First-principles data

Within r2SCAN meta-GGA, a (0001) slab of hexagonal Ag3F4 (space group P63/m) (Ag3F4-terminated, with Ag3F4 beneath) is found to have an electron work function of 5.87 eV.
Within r2SCAN meta-GGA, a (10-11) slab of C14 YMg2 (space group P63/mmc) (Y-terminated, with YMg beneath) is found to have an electron work function of 3.24 eV.
The (210) surface of LaCu (space group Pnma) was studied in r2SCAN meta-GGA, where its electron work function equals 3.01 eV.
Within GGA-PBEsol, a (100) slab of tetragonal Hf4NiGe (space group I422) (9.7 Å thick film) is found to have an electron work function of 3.24 eV.
Within r2SCAN meta-GGA, a (011) slab of orthorhombic ordered NiGe0.5Si0.5 (space group Pmc21) (Si-terminated, with Si and 2 Ni beneath) is found to have an electron work function of 5.12 eV.
Within GGA-PBEsol, the (100) surface of Ta4Ga2N (space group Pbam) (3.6 Å film) is found to have an electron work function of 4.31 eV.
Within HISS, a (110) slab of tetragonal Sc4CoCu3 (space group P4/mmm) (11.2 Å thick film) (remark: doubtful) is found to have an electron work function of 3.62 eV.
The (013) surface of NiIr3Si2 (space group P21/m) (no spin) was studied in r2SCAN meta-GGA, where its electron work function equals 5.18 eV.